Computed values

MgZnF4 (#30), for T = 300 K | r²SCAN | lattice component of thermal conductivity (κ_l): 6.4 W/(m·K) | phonon thermal conductivity of the isotopically pure crystal: 6.4 W/(m·K) | κ_lat (grain size 100 nm): 4.8 W/(m·K) | lattice component of thermal diffusivity: 2.0 mm²/s | heat capacity at constant volume (C_v): 3.14 MJ/(m³ K) | mode-heat-capacity-weighted average anharmonic linewidth as a percentage of frequency: 2.1
TlAs2O6 (#162), for T = 600 K | r²SCAN | lattice thermal conductivity along the a axis: 4.2 W/(m·K) | κ_lat (b axis): 4.2 W/(m·K) | phonon thermal conductivity parallel to c: 0.57 W/(m·K)
Rb2PtF6 (#164), for T = 300 K | r²SCAN | lattice component of thermal conductivity (κ_l): 0.98 W/(m·K) | phonon thermal conductivity of the isotopically pure crystal: 0.98 W/(m·K) | κ_lat (grain size 100 nm): 0.89 W/(m·K) | lattice component of thermal diffusivity: 0.45 mm²/s | heat capacity at constant volume (C_v): 2.20 MJ/(m³ K) | mode-heat-capacity-weighted average anharmonic linewidth as a percentage of frequency: 5.0
Ca6Sn2NH (#225), for T = 600 K | r²SCAN | lattice component of thermal conductivity (κ_l): 1.8 W/(m·K) | phonon thermal conductivity of the isotopically pure crystal: 1.8 W/(m·K) | κ_lat (grain size 100 nm): 1.6 W/(m·K) | lattice component of thermal diffusivity: 1.1 mm²/s | heat capacity at constant volume (C_v): 1.68 MJ/(m³ K) | mode-heat-capacity-weighted average anharmonic linewidth as a percentage of frequency: 7.9
HoVO4 (I41/amd), at 300 K | r²SCAN | lattice component of thermal conductivity (κ_l): 8.1 W/(m·K) | phonon thermal conductivity of the isotopically pure crystal: 8.1 W/(m·K) | κ_lat (grain size 100 nm): 5.5 W/(m·K) | lattice component of thermal diffusivity: 3.5 mm²/s | heat capacity at constant volume (C_v): 2.35 MJ/(m³ K) | mode-heat-capacity-weighted average anharmonic linewidth as a percentage of frequency: 2.1
WOF3 (#19), for T = 300 K | r2SCAN+U | lattice component of thermal conductivity (κ_l): 2.4 W/(m·K) | phonon thermal conductivity of the isotopically pure crystal: 2.4 W/(m·K) | κ_lat (grain size 100 nm): 1.9 W/(m·K) | lattice component of thermal diffusivity: 0.96 mm²/s | heat capacity at constant volume (C_v): 2.51 MJ/(m³ K) | mode-heat-capacity-weighted average anharmonic linewidth as a percentage of frequency: 2.5
LaSnSbO6 (#149), for T = 600 K | r²SCAN | lattice component of thermal conductivity (κ_l): 4.2 W/(m·K) | phonon thermal conductivity of the isotopically pure crystal: 4.2 W/(m·K) | κ_lat (grain size 100 nm): 3.3 W/(m·K) | lattice component of thermal diffusivity: 1.6 mm²/s | heat capacity at constant volume (C_v): 2.68 MJ/(m³ K) | mode-heat-capacity-weighted average anharmonic linewidth as a percentage of frequency: 2.3
TbBi2O4I (P4/mmm), at 300 K | r²SCAN | lattice thermal conductivity along the a axis: 8.0 W/(m·K) | κ_lat (b axis): 8.0 W/(m·K) | phonon thermal conductivity parallel to c: 1.3 W/(m·K)
Pd(SeO3)2 (P21/c), at 600 K | r²SCAN | lattice thermal conductivity along the a axis: 8.2 W/(m·K) | κ_lat (b axis): 3.8 W/(m·K) | phonon thermal conductivity parallel to c: 5.8 W/(m·K)
BaAl2Te2Se2 (Cccm), at 300 K | r2SCAN+rVV10 | lattice thermal conductivity along the a axis: 2.4 W/(m·K) | κ_lat (b axis): 1.1 W/(m·K) | phonon thermal conductivity parallel to c: 1.1 W/(m·K)
CuAu-ordered InAlAs2, for T = 600 K | r2SCAN+rVV10 | lattice component of thermal conductivity (κ_l): 10 W/(m·K) | phonon thermal conductivity of the isotopically pure crystal: 10 W/(m·K) | κ_lat (grain size 100 nm): 5.6 W/(m·K) | lattice component of thermal diffusivity: 6.5 mm²/s | heat capacity at constant volume (C_v): 1.61 MJ/(m³ K) | mode-heat-capacity-weighted average anharmonic linewidth as a percentage of frequency: 1.2
ZrS3 (#11), for T = 600 K | r2SCAN+rVV10 | lattice component of thermal conductivity (κ_l): 5.5 W/(m·K) | phonon thermal conductivity of the isotopically pure crystal: 5.5 W/(m·K) | κ_lat (grain size 100 nm): 3.8 W/(m·K) | lattice component of thermal diffusivity: 2.8 mm²/s | heat capacity at constant volume (C_v): 1.92 MJ/(m³ K) | mode-heat-capacity-weighted average anharmonic linewidth as a percentage of frequency: 2.8
BaAl(BO3)F2 (#176), for T = 300 K | r²SCAN | lattice thermal conductivity along the a axis: 3.1 W/(m·K) | κ_lat (b axis): 3.1 W/(m·K) | phonon thermal conductivity parallel to c: 2.4 W/(m·K)
Ba2SrSi6O12N2 (#147), for T = 600 K | r²SCAN | lattice thermal conductivity along the a axis: 2.2 W/(m·K) | κ_lat (b axis): 2.2 W/(m·K) | phonon thermal conductivity parallel to c: 1.1 W/(m·K)
SO3 (#14), for T = 300 K | r2SCAN+rVV10 | lattice thermal conductivity along the a axis: 0.95 W/(m·K) | phonon thermal conductivity parallel to c: 0.92 W/(m·K)
CuRuF6 (#2), for T = 600 K | r²SCAN | lattice component of thermal conductivity (κ_l): 2.7 W/(m·K) | phonon thermal conductivity of the isotopically pure crystal: 2.7 W/(m·K) | κ_lat (grain size 100 nm): 2.4 W/(m·K) | lattice component of thermal diffusivity: 0.84 mm²/s | heat capacity at constant volume (C_v): 3.17 MJ/(m³ K) | mode-heat-capacity-weighted average anharmonic linewidth as a percentage of frequency: 6.6
Ba5Sb3F (#140), for T = 300 K | r2SCAN+rVV10 | lattice component of thermal conductivity (κ_l): 0.49 W/(m·K) | phonon thermal conductivity of the isotopically pure crystal: 0.49 W/(m·K) | κ_lat (grain size 100 nm): 0.44 W/(m·K) | lattice component of thermal diffusivity: 0.46 mm²/s | heat capacity at constant volume (C_v): 1.07 MJ/(m³ K) | mode-heat-capacity-weighted average anharmonic linewidth as a percentage of frequency: 4.7
Ta2O5 (Pmmn), at 300 K | r²SCAN | lattice component of thermal conductivity (κ_l): 11 W/(m·K) | phonon thermal conductivity of the isotopically pure crystal: 11 W/(m·K) | κ_lat (grain size 100 nm): 8.7 W/(m·K) | lattice component of thermal diffusivity: 4.8 mm²/s | heat capacity at constant volume (C_v): 2.28 MJ/(m³ K) | mode-heat-capacity-weighted average anharmonic linewidth as a percentage of frequency: 2.7; vs measured: Ta2O5 (phase not stated): thermal conductivity 0.2 W/(m K) (thin film coating, photothermal displacement)
Al5P3S3 (#25), for T = 300 K | r²SCAN | lattice component of thermal conductivity (κ_l): 26 W/(m·K) | phonon thermal conductivity of the isotopically pure crystal: 27 W/(m·K) | κ_lat (grain size 100 nm): 12 W/(m·K) | lattice component of thermal diffusivity: 16 mm²/s | heat capacity at constant volume (C_v): 1.61 MJ/(m³ K) | mode-heat-capacity-weighted average anharmonic linewidth as a percentage of frequency: 0.53
GaGeSb (#164), for T = 300 K | r2SCAN+rVV10 (remark: metallic, and in good metals electrons carry most of the heat; the lattice part leaves out scattering by electrons, so may be too high) | lattice component of thermal conductivity (κ_l): 24 W/(m·K) | phonon thermal conductivity of the isotopically pure crystal: 25 W/(m·K) | κ_lat (grain size 100 nm): 9.4 W/(m·K) | lattice component of thermal diffusivity: 17 mm²/s | heat capacity at constant volume (C_v): 1.47 MJ/(m³ K) | mode-heat-capacity-weighted average anharmonic linewidth as a percentage of frequency: 0.60
Ca4TaN4 (#2), for T = 300 K | r²SCAN | lattice component of thermal conductivity (κ_l): 4.9 W/(m·K) | phonon thermal conductivity of the isotopically pure crystal: 4.9 W/(m·K) | κ_lat (grain size 100 nm): 3.3 W/(m·K) | lattice component of thermal diffusivity: 2.4 mm²/s | heat capacity at constant volume (C_v): 2.05 MJ/(m³ K) | mode-heat-capacity-weighted average anharmonic linewidth as a percentage of frequency: 2.0
HfZr2Pt4Sb4 (#121), for T = 300 K | r²SCAN | lattice component of thermal conductivity (κ_l): 8.1 W/(m·K) | phonon thermal conductivity of the isotopically pure crystal: 8.2 W/(m·K) | κ_lat (grain size 100 nm): 4.1 W/(m·K) | lattice component of thermal diffusivity: 4.7 mm²/s | heat capacity at constant volume (C_v): 1.72 MJ/(m³ K) | mode-heat-capacity-weighted average anharmonic linewidth as a percentage of frequency: 0.48
ErVO4 (I41/amd), at 300 K | r²SCAN | lattice component of thermal conductivity (κ_l): 7.8 W/(m·K) | phonon thermal conductivity of the isotopically pure crystal: 7.8 W/(m·K) | κ_lat (grain size 100 nm): 5.4 W/(m·K) | lattice component of thermal diffusivity: 3.3 mm²/s | heat capacity at constant volume (C_v): 2.37 MJ/(m³ K) | mode-heat-capacity-weighted average anharmonic linewidth as a percentage of frequency: 2.1
Sr2Ag(PO4)2 (#12), for T = 600 K | r²SCAN | lattice component of thermal conductivity (κ_l): 1.3 W/(m·K) | phonon thermal conductivity of the isotopically pure crystal: 1.3 W/(m·K) | κ_lat (grain size 100 nm): 1.2 W/(m·K) | lattice component of thermal diffusivity: 0.52 mm²/s | heat capacity at constant volume (C_v): 2.47 MJ/(m³ K) | mode-heat-capacity-weighted average anharmonic linewidth as a percentage of frequency: 7.1
orthorhombic NdCoO3 (#62), for T = 300 K | r2SCAN+U | lattice thermal conductivity along the a axis: 6.4 W/(m·K) | κ_lat (b axis): 5.7 W/(m·K) | phonon thermal conductivity parallel to c: 7.5 W/(m·K)
GeIrS (#14), for T = 600 K | r²SCAN | lattice thermal conductivity along the a axis: 8.9 W/(m·K) | κ_lat (b axis): 11 W/(m·K) | phonon thermal conductivity parallel to c: 10 W/(m·K)
SrCu(SO4)2 (#2), for T = 300 K | r²SCAN | lattice thermal conductivity along the a axis: 2.6 W/(m·K) | κ_lat (b axis): 1.8 W/(m·K) | phonon thermal conductivity parallel to c: 1.4 W/(m·K)
YSnF7 (#14), for T = 300 K | r²SCAN | lattice component of thermal conductivity (κ_l): 2.4 W/(m·K) | phonon thermal conductivity of the isotopically pure crystal: 2.4 W/(m·K) | κ_lat (grain size 100 nm): 1.9 W/(m·K) | lattice component of thermal diffusivity: 0.99 mm²/s | heat capacity at constant volume (C_v): 2.39 MJ/(m³ K) | mode-heat-capacity-weighted average anharmonic linewidth as a percentage of frequency: 3.0
Sm3MnGaS7 (P63), at 600 K | r²SCAN | lattice thermal conductivity along the a axis: 0.87 W/(m·K) | κ_lat (b axis): 0.87 W/(m·K) | phonon thermal conductivity parallel to c: 1.3 W/(m·K)
K6MgO4 (#186), for T = 300 K | r²SCAN | lattice component of thermal conductivity (κ_l): 1.8 W/(m·K) | phonon thermal conductivity of the isotopically pure crystal: 1.8 W/(m·K) | κ_lat (grain size 100 nm): 1.4 W/(m·K) | lattice component of thermal diffusivity: 0.90 mm²/s | heat capacity at constant volume (C_v): 2.02 MJ/(m³ K) | mode-heat-capacity-weighted average anharmonic linewidth as a percentage of frequency: 4.3
NaNdS2 (#166), for T = 300 K | r²SCAN | lattice component of thermal conductivity (κ_l): 3.3 W/(m·K) | phonon thermal conductivity of the isotopically pure crystal: 3.4 W/(m·K) | κ_lat (grain size 100 nm): 2.4 W/(m·K) | lattice component of thermal diffusivity: 2.1 mm²/s | heat capacity at constant volume (C_v): 1.59 MJ/(m³ K) | mode-heat-capacity-weighted average anharmonic linewidth as a percentage of frequency: 2.7
NaBeAs (#194), for T = 300 K | r²SCAN | lattice component of thermal conductivity (κ_l): 10 W/(m·K) | phonon thermal conductivity of the isotopically pure crystal: 10 W/(m·K) | κ_lat (grain size 100 nm): 7.3 W/(m·K) | lattice component of thermal diffusivity: 5.5 mm²/s | heat capacity at constant volume (C_v): 1.88 MJ/(m³ K) | mode-heat-capacity-weighted average anharmonic linewidth as a percentage of frequency: 1.2